Calculations on Mg3Ni2Ge (Fd-3m) with r²SCAN yield a R at λ = 450 nm of 59 %, a R at λ = 550 nm of 62 %, a R at λ = 633 nm of 66 % and a R at λ = 650 nm of 67 %. With GGA-PBEsol, we obtain for Al2NAs (R-3m) a mean atomic volume of 15.3 Å³ per atom.